Calculations on SnTi2Pb3O9 (space group Cm, monoclinic) with PBE yield a cell volume V (Z = 2) of 438.8 Å³ and a volume per atom of 14.63 Å³.
Calculations on LiCsSeO4 (space group F-43m, cubic) with PBEsol yield a cell volume V (28 atoms) of 540.3 Å³ and a volume per atom of 19.30 Å³.
Calculations on CsH3PO3F (space group P2_1/c, monoclinic) with r²SCAN+rVV10 yield a cell volume V (Z = 4) of 480.2 Å³.
Calculations on Sn2InCuIr2Ta2Hf (space group Imm2, orthorhombic) with r2SCAN yield a cell volume V of 355.9 Å³ and a number of atoms in the cell of 18.
Calculations on Np4SO3 (space group Pm-3m, cubic) with SevenNet-l3i5 (machine-learned potential) yield a cell volume V of 142.8 Å³ and a number of formula units Z of 1.
With r2SCAN, we obtain for Pd17La2 (space group R-3m, rhombohedral) a cell volume V (hexagonal axes) of 974.7 Å³ and a number of atoms in the cell of 57.
Calculations on AlPt7Si2 (space group I4/mmm, tetragonal) with r2SCAN yield a cell volume V (Z = 2) of 303.4 Å³.
With PBE+D3(BJ), we obtain for VSnS4 (space group P-6m2, hexagonal) a cell volume V (6 atoms) of 113.3 Å³.
With HSEsol, we obtain for Ni3Ag6InSb (space group Cm) a cell volume V (22 atoms) of 344.8 Å³.
Calculations on BaPd5 (space group F-43m) with r2SCAN yield a cell volume V (Z = 4) of 452.5 Å³ and a volume per atom of 18.85 Å³.
With r2SCAN, we obtain for TiZrAs (space group I4/mmm, tetragonal) a cell volume V of 212.4 Å³ and a number of formula units Z of 4.
Calculations on Nb2O5 (space group Pmm2, orthorhombic) with PBEsol yield a cell volume V (Z = 2) of 172.2 Å³.
With HSE03, we obtain for PbSn2Te3 (space group P6_322, hexagonal) a cell volume V (12 atoms) of 404.1 Å³ and a volume per atom of 33.68 Å³.
Calculations on SnHfCa2O6 (space group Amm2, orthorhombic) with PBEsol yield a cell volume V of 268.6 Å³, a number of formula units Z of 2 and a volume per atom of 13.43 Å³.
With PBEsol, we obtain for AlIn2N2Sb (space group P3m1, trigonal) a cell volume V of 107.4 Å³ and a number of formula units Z of 1.
Calculations on UC2Te (space group C2/m, monoclinic) with r2SCAN yield a cell volume V of 694.4 Å³ and a number of formula units Z of 8.